We ran r2SCAN on Rh2Cu5 [C2/c, monoclinic] and found that its EFG V_zz (Rh) is 3.33 ×10²¹ V/m² and its Rh quadrupolar asymmetry parameter η_Q is 0.56.

We ran r²SCAN+rVV10 on CuNi(CN)4 [Cmcm, orthorhombic] and found that its EFG V_zz (Cu) is -6.07 ×10²¹ V/m², its Cu quadrupolar asymmetry parameter η_Q is 0.27, its magnitude of the Cu quadrupole coupling constant is 32.3 MHz, its frequency of the uppermost Cu NQR line is 16.3 MHz, its EFG V_zz (Ni) is -6.66 ×10²¹ V/m² and its Ni quadrupolar asymmetry parameter η_Q is 0.27.

We ran r2SCAN on HfFe5P3 [P21/m] and found that its EFG V_zz (Hf) is -5.41 ×10²¹ V/m², its Hf quadrupolar asymmetry parameter η_Q is 0.47, its magnitude of the Hf quadrupole coupling constant is 441 MHz and its frequency of the uppermost Hf NQR line is 92.3 MHz.

When BaLa2Sb2 [P4/mbm] is calculated with r²SCAN+rVV10, the EFG V_zz (Sb) is -4.45 ×10²¹ V/m².